compound & symmetry & method & energy above hull [meV/atom] & states at Fermi level [per eV per atom] & unenhanced Sommerfeld coefficient [mJ/(mol K²)] & density [g/cm³] \\
\hline
Cu$_3$Cr$_4$O$_{12}$ & Im$\bar{3}$ & r²SCAN+U & 94 & 0.22 & 9.7 & 5.37 \\